{"compound": "r-boron nitride", "space_group": "R3m", "system": "+2% strain along [11-20], no Poisson relaxation", "method": "HSE06+BSE", "binding energy E_bind of the lowest momentum-direct exciton [eV]": 0.832, "first bright exciton energy EX [eV]": 5.090, "BSE refractive index at 589 nm": 2.223, "expt.": "unstrained BN (hexagonal, P63/mmc): exciton binding energy = 130 meV; unstrained BN (zinc blende, F-43m): refractive index = 2.1 (300 K, infrared)"}
{"compound": "K4Be3O5", "space_group": "C2/c", "system": "holes", "method": "HSE06 with spin–orbit coupling", "remark": "The holes are so heavy that they may hop rather than move in bands, which the calculation assumes", "Seebeck coefficient (1e+18 cm⁻³ doping, 900 K) [μV/K]": 888, "Seebeck coefficient (1e+19 cm⁻³ doping, 900 K) [μV/K]": 690, "Seebeck coefficient (1e+20 cm⁻³ doping, 900 K) [μV/K]": 492, "Seebeck coefficient (1e+21 cm⁻³ doping, 900 K) [μV/K]": 296}
{"compound": "tetragonal AuCsI3 perovskite", "space_group": "I4/mmm", "system": "hole transport", "method": "HSE06 with spin–orbit coupling", "Seebeck coefficient (1e+18 cm⁻³ doping, 300 K) [μV/K]": 490, "Seebeck coefficient (1e+19 cm⁻³ doping, 300 K) [μV/K]": 295, "Seebeck coefficient (1e+20 cm⁻³ doping, 300 K) [μV/K]": 124, "Seebeck coefficient (1e+21 cm⁻³ doping, 300 K) [μV/K]": 33}
{"compound": "rocksalt europium(II) selenide", "method": "HSE06", "ΔEf [eV/atom]": -2.2, "expt.": "formation enthalpy = -392.5 kJ/mol"}
{"compound": "Ba8O2Pd", "space_group": "C2/m", "system": "(001) facet, outermost layer O, subsurface Ba", "method": "r2SCAN+rVV10", "surface energy σ [J m-2]": 0.4}
{"compound": "AlMgS4Y", "space_group": "Imma", "method": "r2SCAN", "principal component of the electric field gradient at the aluminum site [×10²¹ V/m²]": -0.74, "asymmetry parameter η of the Al EFG tensor": 0.74, "Al quadrupolar coupling magnitude [MHz]": 2.61, "highest-frequency Al NQR line [MHz]": 0.722}
{"compound": "MoGe2(001) [Pnma] on an AlInP2(100) [P-4m2] [zincblende (110)] substrate", "method": "r2SCAN+rVV10", "shortest interatomic distance across the interface [angstrom]": 2.29, "interface dipole [eV]": -0.61}
{"compound": "Cs3F9NpRb2", "space_group": "P-3m1", "method": "r2SCAN", "energy of cohesion [eV/atom]": 4.33, "D_calc [g cm⁻³]": 4.26, "formation energy with SOC [eV/atom]": -3.267}
{"compound": "dolomite-type B2O6SnSr", "space_group": "R-3", "system": "at a temperature of 300 K", "method": "r2SCAN", "grain-interior phonon thermal conductivity parallel to a at 100 nm grain size [W/m·K]": 5.8, "lattice thermal conductivity along the b axis within a single 100 nm grain [W/m·K]": 5.8, "κL ∥ c (within one 100 nm grain) [W/m·K]": 3.3}
{"compound": "CuV(PO4)2", "space_group": "P-1", "method": "r2SCAN+U", "modulus of rigidity [GPa]": 53, "Young's modulus of elasticity [GPa]": 130}
{"compound": "fergusonite lanthanum niobate", "system": "Mg-on-La substitution (MgLa)", "method": "HSE06", "(+3/+2) defect level above the top of the valence band [eV]": 0.44, "(+3/+2) defect level below the bottom of the conduction band [eV]": 4.92}
{"compound": "AgCrS2", "space_group": "R3m", "method": "r2SCAN", "modulus of rigidity [GPa]": 32.2, "Young's modulus of elasticity [GPa]": 85.8, "Poisson's ratio (μ)": 0.33, "D_calc [g cm⁻³]": 5.07, "bulk modulus B [GPa]": 82.9, "elastic anisotropy index Aᵁ": 0.79}
{"compound": "CuHfMoZr", "space_group": "F-43m", "method": "r2SCAN", "room-temperature resistivity [uOhm cm]": 19}
{"compound": "Ra2TcF8", "space_group": "C2/m", "method": "r2SCAN", "ΔE_hull [meV per atom]": 0.0, "energy of cohesion [eV/atom]": 4.86, "D_calc [g cm⁻³]": 5.45, "formation energy with SOC [eV/atom]": -3.381}
{"compound": "ordered BiSeI0.5Br0.5", "space_group": "Pm", "system": "uniaxial strain ε = +2.4% along [001]", "method": "MACE-MPA-0+D3(BJ) (machine-learned potential)", "softest optical mode frequency at q = 0 (negative if unstable) [cm-1]": 37.14}
{"compound": "RbVF4·2H2O", "space_group": "C2/c", "method": "HSE06", "largest unsigned sphere-projected magnetic moment among vanadium sites [μ_B]": 1.52}